rhombohedral WNb3B2C3 (R3m)
functional: r²SCAN
volume of the conventional unit cell (hexagonal axes): 278.9 Å³
number of formula units Z: 3

orthorhombic ReSc3C4 (Immm)
functional: r²SCAN
unit cell volume (16 atoms): 185.9 Å³

monoclinic HgLu2O4 (C2/m)
functional: r²SCAN
cell volume V (Z = 4): 392.8 Å³

trigonal In6Hf10N (P-31m)
functional: PBEsol
volume of the conventional unit cell (17 atoms): 340.0 Å³
volume per atom: 20.00 Å³

tetragonal Co6MoNb (P4/mmm)
functional: PET-OMat-S (machine-learned potential)
unit cell volume: 94.31 Å³
number of atoms in the cell: 8

orthorhombic GaGeAt (Cmcm)
functional: r2SCAN+rVV10
cell volume V (12 atoms): 373.4 Å³

K2NiF4-type rubidium tetrafluorozincate (I4/mmm)
functional: PBEsol
unit cell volume: 232.7 Å³
number of atoms in the cell: 14
volume per atom: 16.62 Å³

rhombohedral AlGa2Ca4 (R-3m)
functional: r²SCAN
volume of the conventional unit cell (hexagonal axes, Z = 3): 584.7 Å³

trigonal SnGe2SiO8 (P3)
functional: rigid-ion Morse (force field)
unit cell volume: 246.5 Å³
number of atoms in the cell: 12

triclinic CoMgO3 (P-1)
functional: r2SCAN+U
cell volume V (Z = 2): 93.70 Å³

monoclinic RhBaCsO3 (C2/m)
functional: r²SCAN
unit-cell volume: 473.3 Å³
number of formula units Z: 4

orthorhombic W7Si (Fmmm)
functional: r²SCAN
volume of the unit cell (32 atoms): 495.8 Å³